Ra$_2$TiO$_4$ (I4/mmm) / a calculation of effective masses (r2SCAN on HSE06's structure, without spin-orbit coupling) / effective hole mass m$_h$* along the direction of largest mass 1.49 m_0 / energy separation to the next band at the valence band maximum 0.77 eV / minimum energy separation to the next conduction band for states near the CBM 0.98 eV / minimum VB1–VB2 splitting over states near the VBM 0.46 eV
NaSbSe$_2$ (C2/c) / DFT-r2SCAN / effective hole mass m$_h$* along the direction of largest mass 0.84 m_0 / energy separation to the next band at the valence band maximum 0.67 eV / minimum energy separation to the next conduction band for states near the CBM 0.00 eV / minimum VB1–VB2 splitting over states near the VBM 0.60 eV / m*$_{max}$ (electrons and holes, all directions) 4.70 m_0
HgAl$_2$O$_4$ (Fd$\bar{3}$m) / r2SCAN+rVV10 / effective hole mass m$_h$* along the direction of largest mass 1.15 m_0 / energy separation to the next band at the valence band maximum 0.00 eV / minimum energy separation to the next conduction band for states near the CBM 2.97 eV / minimum VB1–VB2 splitting over states near the VBM 0.00 eV / energy separation between the CBM and the opposite-spin conduction band edge 0.00 eV / magnitude of the exchange splitting of the valence band edge 0.00 eV
GaGeS (R-3m) / DFT-r2SCAN (remark: or more) / effective hole mass m$_h$* along the direction of largest mass 50 m_0